Compound  Symmetry  Theory  Result
N5TiY4  I4  r2SCAN  conventional cell volume (20 atoms) 273.6 Å³; volume per atom 13.68 Å³
Co3MnPt2  C2/m  r2SCAN+rVV10  conventional cell volume (Z = 2) 157.2 Å³; volume per atom 13.10 Å³
BaLa2PdO5  P4/mbm  AM05  conventional cell volume 274.8 Å³; number of atoms in the cell 18
SnTmZn  P63/mmc  PBEsol  conventional cell volume 130.9 Å³; number of atoms in the cell 6
Cs2HgPb  Cmcm  HSE06  conventional cell volume (16 atoms) 786.2 Å³
CGeMn3  I4/mcm  r2SCAN  conventional cell volume 232.6 Å³; number of formula units Z 4
CN2OSr2  R-3m  r2SCAN  conventional cell volume (hexagonal axes) 303.8 Å³; number of atoms in the cell 18
F3In  Fd-3m  PBE  conventional cell volume 1426 Å³; number of formula units Z 16; volume per atom 22.28 Å³
CGe2PbSi2  P3m1  r2SCAN  conventional cell volume 115.1 Å³; number of formula units Z 1; volume per atom 19.18 Å³
chalcopyrite As2MgSi  -  r2SCAN+D4  conventional cell volume (Z = 4) 369.9 Å³
LiRhSi4Y4  P21/m  r2SCAN  conventional cell volume 404.6 Å³; number of atoms in the cell 20
Hf3MoN2  Imm2  PBE  conventional cell volume 177.4 Å³; number of atoms in the cell 12
AsK4Na2P  P-6m2  LDA  conventional cell volume 229.2 Å³; number of formula units Z 1; volume per atom 28.64 Å³
Au3BiCaF2  P4mm  r2SCAN  conventional cell volume 1264 Å³; number of formula units Z 10
AsIn2Sb  P3m1  SCAN  conventional cell volume 126.0 Å³; number of formula units Z 1
AgBO4Si  R-3m  r2SCAN+rVV10  conventional cell volume (hexagonal axes) 477.5 Å³; number of formula units Z 6; volume per atom 11.37 Å³